{"formula": "CsGeSbBr6", "sg": "P312", "xc": "r2SCAN", "unit-cell volume [Å³]": 373.3, "number of formula units Z": 1, "volume per atom [Å³]": 41.48}
{"formula": "MgZnO2", "sg": "Amm2", "xc": "rigid-ion Morse (force field)", "volume of the unit cell [Å³]": 222.9, "number of formula units Z": 6}